{"compound": "Li2CdSiTe4", "space_group": "I-4", "method": "r2SCAN+rVV10", "volume of the unit cell [Å³]": 487.8, "number of atoms in the cell": 16}
{"compound": "cesium potassium molybdenum bromide (Cs₂KMoBr₆)", "space_group": "Fm3̄m, cubic", "method": "r2SCAN+D3(BJ)-ATM", "volume of the unit cell [Å³]": 1455, "number of atoms in the cell": 40}
{"compound": "Pt3S4", "space_group": "Fmmm", "method": "r2SCAN+rVV10", "volume of the unit cell (28 atoms) [Å³]": 661.6, "volume per atom [Å³]": 23.63}
{"compound": "intermetallic SrBa", "space_group": "Pm3̄m, cubic", "method": "LDA", "volume of the unit cell [Å³]": 102.7, "number of formula units Z": 1}
{"compound": "Pd2InGa", "space_group": "Fm-3m", "method": "LDA", "volume of the unit cell [Å³]": 246.2, "number of formula units Z": 4}
{"compound": "radium barium fluoride (RaBaF₄)", "space_group": "R3̄m, rhombohedral", "method": "vdW-DF3-opt2", "volume of the unit cell (hexagonal axes, Z = 3) [Å³]": 370.8}
{"compound": "NaHSe", "space_group": "Amm2", "method": "r2SCAN+rVV10", "remark": "doubtful: this method may have relaxed the cell to another structure than the given one", "volume of the unit cell [Å³]": 115.7, "number of atoms in the cell": 6, "volume per atom [Å³]": 19.29}
{"compound": "CaLu2Po4", "space_group": "Imma", "method": "r2SCAN+rVV10", "volume of the unit cell (28 atoms) [Å³]": 981.1}